[r²SCAN] B4 Mn1 Nb1 (P6/mmm): worst-axis ρ0λ = 10.7 ×10⁻¹⁶ Ω m², transport spin polarization = -33 %
[r²SCAN] Au2 Cu1 In3 Sc3 (P-62m): worst-axis ρ0λ = 199 ×10⁻¹⁶ Ω m²